DFT results

Task: estimate the r2SCAN+rVV10 result for C14H10O2N4 [P-1].
Answer: E_form -0.04 eV per atom

Task: estimate the MS2 result for K2SiCl6 [Fm-3m].
Answer: volume per atom 25.3 A^3/atom

Q: What does PBEsol+DMFT give for Ti2CoIn [F-43m]?
A: The largest screened d-shell local moment in the paramagnetic phase is 1.143 Bohr magnetons, the highest instantaneous on-site magnetic moment of the d electrons is 1.913 Bohr magnetons and the quasiparticle mass enhancement is 1.955.

Q: What does DFT-r2SCAN give for Mg2Sb [I4/mmm]?
A: The reflectance at 450 nm is 51 %, the reflectance at 550 nm is 46 %, the reflectance at 633 nm is 54 % and the reflectance at 650 nm is 55 %.

Task: estimate the r2SCAN+U result for K16Na2Ni9O18 [I4/mmm].
Answer: incompressibility 34 GPa

Task: estimate the DFT-HSE06 result for RbLiUBr5 [C2/c].
Answer: calculated energy gap 3.01 eV

Task: estimate the r2SCAN+U result for SrCaMnO4 [I4mm].
Answer: distance to the convex hull 18 meV atom⁻¹ and density 4.81 g/cm3

Task: estimate the PBE0 result for a S–Sc defect pair (SO–ScHf) in monoclinic HfO2 (remark: S_O–Sc_Hf(+5) may not be converged; a level of S_O–Sc_Hf may be missing).
Answer: charge-state transition level (5+/3+) referenced to the VBM 1.69 eV

Q: What does DFT-r2SCAN give for Pt2CuIn [P4/mmm]?
A: The volume-specific absorption cross-section σ_abs/V of a small sphere in H₂O (400–700 nm) is 18 μm²/μm³ and the volume-specific absorption cross-section σ_abs/V of a small sphere in H₂O (700–1350 nm) is 4.8 μm²/μm³.

Q: What does DFT-r2SCAN give for SrY4S5 [C2/m]?
A: The G-modulus is 49.9 GPa, the Young's modulus is 125 GPa, the negative ratio of transverse to axial strain is 0.25, the density is 4.53 g/cm3, the bulk modulus is 85.1 GPa and the universal anisotropy index A^U is 1.4.

Q: What does PBE0 give for a B-for-Si substitution (BSi) in sinoite (Si2N2O)?
A: The charge-state transition level (+/0) referenced to the VBM is 0.65 eV and the charge-state transition level (0/-) referenced to the VBM is 1.47 eV.

Task: estimate the DFT-r2SCAN result for Yb4Rh7As6 [Im-3m].
Answer: real part of the relative permittivity at 633 nm 0.63 and imaginary dielectric function ε2(633 nm) 17

Task: estimate the r2SCAN+U+rVV10 shifted to the HSE06 gap result for Pb3MnCl8 [C222].
Answer: RI (long-wavelength limit) 1.96, high-frequency dielectric constant 3.84, n at 589 nm 2.03, birefringence Δn at long wavelengths 0.076, Δn(589 nm) 0.102 and reciprocal dispersive power 17

Q: What does r2SCAN with spin–orbit coupling give for Ag2HgSnSe3S [Cm] (remark: The undoped crystal's own electrons and holes change the coefficient by 10 μV/K or more up to 10¹⁸ per cm³ at 300 K, up to 10¹⁹ at 600 K and up to 10²⁰ at 900 K, and the second set's often at heavier doping and lower temperature too. Those values, of which some even have their sign reversed, hang on the gap, and on giving electrons and holes the same relaxation time. r2SCAN usually makes a gap too narrow. HSE06 gives these bands a gap of 0.57 eV)?
A: The intrinsic electrical conductivity in the most conductive direction divided by the relaxation time at 300 K is 0.13 ×10¹⁸ per Ω m s, the intrinsic electrical conductivity in the most conductive direction divided by the relaxation time at 600 K is 1.0 ×10¹⁸ per Ω m s, the intrinsic electrical conductivity in the most conductive direction divided by the relaxation time at 900 K is 2.5 ×10¹⁸ per Ω m s, the undoped electrical conductivity normalised by relaxation time τ (second principal axis, 300 K) is 0.12 ×10¹⁸ per Ω m s, the undoped electrical conductivity normalised by relaxation time τ (second principal axis, 600 K) is 0.93 ×10¹⁸ per Ω m s and the undoped electrical conductivity normalised by relaxation time τ (second principal axis, 900 K) is 2.3 ×10¹⁸ per Ω m s.

Task: estimate the r2SCAN+rVV10 result for glassy Zn22.9Ga10.5Al7.5Zr3.1O56 (remark: a learned potential made the glass).
Answer: average Al Born effective charge Z* 2.78 e, average Ga Born effective charge Z* 2.86 e, average O Born effective charge Z* -2.02 e, average Zn Born effective charge Z* 2.09 e and average Zr Born effective charge Z* 4.71 e

Task: estimate the DFT-r2SCAN result for Zr3Fe8Ga [R3m].
Answer: plasma energy 2.56 eV, root-mean-square Fermi velocity 2.63 ×10⁵ m/s, λ × ρ0 22.4 ×10⁻¹⁶ Ω m², minimum plasma frequency 2.47 eV, maximum plasma energy ħω_p 2.60 eV and best-axis ρλ 21.6 ×10⁻¹⁶ Ω m²